Calculated properties

| crystal | space group | system | method | result |
|---|---|---|---|---|
| Nb₄GeC₂As | No. 187 | - | r2SCAN | reflectance (450 nm) 49 %; reflectance (550 nm) 52 %; reflectance (633 nm) 53 %; reflectance (650 nm) 55 % |
| NaAuF4 | P4/mmm | - | HSE03 | density of states within about 0.2 eV of the Fermi level 0.106 states/eV per atom |
| SbSiTe₃ | No. 148 | Se-on-Te substitution (Se_Te), defect formation energy minimized over growth conditions | r²SCAN+rVV10 with HSE06 band edges | formation energy with Fermi level in mid gap 0.17 eV |
| ScHfCo2 | P4/mmm | - | r2SCAN | states at Fermi level with spin-orbit coupling 0.36 per eV per atom; cohesive energy with spin-orbit coupling 5.21 eV/atom |
| Rb₃BAs₂ | No. 15 | [001]–[010] shear strain: +1.8% | LDA | energy relative to the unstrained cell 0.268 meV/atom; shear stress 0.150 GPa |
| K2PdICl3 | Amm2 | - | r²SCAN+rVV10 | formation energy -1.51 eV/atom |
| Sr2CoIrO6 | P-1 | - | r²SCAN+U | bulk over shear modulus 3.29; longitudinal sound speed 5.40 km/s; transverse sound speed 2.51 km/s; mean sound speed 2.83 km/s; Debye temperature 365 K; minimum lattice thermal conductivity 1.1 W/(m K) |
| TaKSi₂O₇ | No. 127 | - | HSE06 | theoretical band gap 5.33 eV |